First-principles data

* triclinic C26H24Cl6N2O2Pt (space group P-1, no. 2): r²SCAN+rVV10 shortest Pt–Cl distance 2.33 Å
* tetragonal SrAg6Zn2 (space group P4/mmm, no. 123): DFT-r2SCAN plasma frequency 5.35 eV, root-mean-square Fermi velocity 7.88 ×10⁵ m/s, electrical resistivity times electron MFP 14.4 ×10⁻¹⁶ Ω m², minimum plasma frequency 4.63 eV, ħω_p (max) 5.68 eV, ρλ product along the best axis 12.9 ×10⁻¹⁶ Ω m²
* orthorhombic Ba2Lu2O5 (space group Ima2, no. 46): DFT-r2SCAN (remark: signs depend on the cell's orientation) frequency-doubling coefficient d33 3.03 pm/V, frequency-doubling coefficient d31 -1.58 pm/V, frequency-doubling coefficient d32 -1.56 pm/V
* tetragonal Rb2HfIBr5 (space group I4mm, no. 107): DFT-r2SCAN (remark: doubtful) effective mass of electrons 1.35 m0